Simulation summary

formula; case; functional; remark; result
amorphous ZrO2; N on O's site; HSE06; "this method missed its lab check; a learned potential made the glass"; "standard deviation of the site distribution of vertical levels for the 0 to +1 transition, referenced to the valence band top 0.18 eV; standard deviation of the site distribution of vertical levels for the 0 to -1 transition, referenced to the valence band top 0.47 eV; standard deviation of the site distribution of vertical levels for the -1 to 0 transition, referenced to the valence band top 0.40 eV"
amorphous InGaZnO4; Ge substituting for Ga; HSE06; "this method missed its lab check; a learned potential made the glass; only 2 of 6 sites gave a value"; standard deviation of the site distribution of vertical levels for the -1 to 0 transition, referenced to the valence band top 0.44 eV